Hf1 N5 Nb1 Ti3 (space group R3m) by PBE → unit-cell volume (hexagonal axes, Z = 3) 308.3 Å³